- tetragonal Al2Ga4P3Sb3 (space group P-4m2), neutral vacancy on the P sublattice (VP) (next to 2 Al and 2 Ga), 24-atom supercell, elemental reference states: PET-MAD-S 1.6 (machine-learned potential) defect formation energy 3.21 eV
- AgBiS2 (space group R-3m): LDA energy of formation -0.27 eV per atom [experimental value: AgBiS2 (phase not stated): formation enthalpy -118.6 kJ/mol (298 K, EMF)]